amorphous Ca59Zr20Mg16P5 by DFT-r2SCAN (remark: a learned potential made the glass; the alloy has partly unmixed; this method failed its lab check) → total thermal conductivity (600 K) 10.7 W/(m K)
amorphous Ti-P-Ta-Zr (24 at.% P, 15 at.% Ta and 15 at.% Zr, balance Ti) by DFT-r2SCAN (remark: a learned potential made the glass; this method failed its lab check) → total thermal conductivity (100 K) 1.61 W/(m K), total thermal conductivity (150 K) 2.29 W/(m K), total thermal conductivity (200 K) 2.95 W/(m K), total thermal conductivity (250 K) 3.59 W/(m K), total thermal conductivity (400 K) 5.50 W/(m K), total thermal conductivity (500 K) 6.80 W/(m K)